DFT results

r2SCAN meta-GGA predicts that AlB2N2P (I-4m2) has a mean electron effective mass of 0.36 m_e. PBE+D3(BJ) gives CaF2 (Fm-3m) a mean electron effective mass of 0.55 m_e. DFT (PBEsol) gives Al4NAs3 (I-42m) a mean electron effective mass of 0.17 m_e. DFT (PBEsol) gives rock-salt BaTe (Fm-3m) (-0.75% uniaxial strain along [110]) (remark: doubtful) a mean electron effective mass of 0.35 m_e. DFT (PBE) predicts that zinc-blende ZnS (F4̄3m, no. 216) (under biaxial strain of +2.4% in the (001) plane, other dimensions fixed) has a mean electron effective mass of 0.17 m_e. In the lab, unstrained ZnS (zincblende, F-43m) shows an electron mass of 0.34 m_e (average mass at zone centre). r2SCAN meta-GGA gives NbS₂Br₂ (C2/m, no. 12) a mean electron effective mass of 1.41 m_e. WC predicts that HfSiO₄ (I4₁/amd, no. 141) (at 6 gigapascals) (remark: doubtful) has a mean electron effective mass of 2.70 m_e. DFT (PBEsol) gives cadmium tin sulfide (CdSnS₂) (P4̄m2, no. 115) (remark: doubtful) a mean electron effective mass of 0.34 m_e. DFT (PBE) predicts that mercury gallium telluride (HgGa₂Te₄) (I4̄, no. 82) (constrained to the HgIn₂Te₄ lattice) has a mean electron effective mass of 0.07 m_e. AM05 gives wurtzite BP (P6₃mc, no. 186) a mean electron effective mass of 0.34 m_e. Experiment gives BP (zincblende, F-43m) an electron mass of 0.67 m_e (300 K). r2SCAN meta-GGA predicts that gallium aluminum nitride (GaAlN₂) (R3m, no. 160) (under biaxial strain of +1.6% in the (0001) plane, other dimensions fixed) has a mean electron effective mass of 0.22 m_e. DFT (PBEsol) predicts that GaBPSb (P3m1, no. 156) (biaxial ε_∥ = +2%, (0001) plane) has a mean electron effective mass of 0.27 m_e. DFT (PBEsol) predicts that ceria (CeO₂) (Fm3̄m, no. 225) (ε_[111] = +2%, uniaxial) (remark: doubtful) has a mean electron effective mass of 3.35 m_e. DFT (PBE) predicts that lutetium aluminum oxide (LuAl₃O₆) (R3, no. 146) (biaxial ε_∥ = +0.75%, (112̄0) plane) has a mean electron effective mass of 0.36 m_e. r2SCAN meta-GGA predicts that TlHS (Cmc21) has a mean electron effective mass of 0.36 m_e. r2SCAN+D4 gives MoW₂Te₂Se₄ (Amm2, no. 38) a mean electron effective mass of 0.76 m_e. DFT (PBEsol) gives rutile SnO₂ (P4₂/mnm, no. 136) (at 4 gigapascals) a mean electron effective mass of 0.19 m_e. Experimentally, SnO2 (P42/mnm) at ambient pressure has an electron mass of 0.3 m_e (density-of-states). r2SCAN meta-GGA predicts that cadmium lead sulfide (CdPbS₂) (P4̄m2, no. 115) has a mean electron effective mass of 0.37 m_e. DFT (PBE) gives CdZn3O4 (P-43m) (remark: doubtful: the gap is so narrow that the bands may be inverted) a mean electron effective mass of 0.06 m_e. DFT (PBEsol) gives Hf₂GeSiO₈ (C2/m, no. 12) a mean electron effective mass of 0.39 m_e. r2SCAN meta-GGA gives thallium calcium oxide (Tl₂CaO₂) (R3̄m, no. 166) a mean electron effective mass of 0.68 m_e. DFT (PBE) predicts that rock-salt CaSe (Fm3̄m, no. 225) (under biaxial strain of -3% in the (001) plane, other dimensions fixed) (remark: doubtful) has a mean electron effective mass of 0.36 m_e. r2SCAN+rVV10 predicts that ZnAsSe₃ (R3̄, no. 148) has a mean electron effective mass of 0.34 m_e. DFT (PBEsol) predicts that matlockite-type BaFCl has a mean electron effective mass of 0.55 m_e.